First-principles data

tetragonal Zr5Zn4Al in P4/mmm by HSE12s (remark: doubtful: it relaxed to a cell whose proportions differ from the given one's by over 8%) → volume of the unit cell (Z = 1) 187.4 Å³, volume per atom 18.74 Å³
tetragonal In3As2P in I-4m2 by PET-OMAD-S (machine-learned potential) → unit cell volume 327.3 Å³, number of formula units Z 2
trigonal LaScPt2Ga2 in P-3m1 by optB88-vdW → conventional cell volume 120.4 Å³, number of formula units Z 1
Ba4Ca2SnGeTe8 in C2/m by MACE-MPA-0 (machine-learned potential) → unit cell volume 1200 Å³, number of formula units Z 2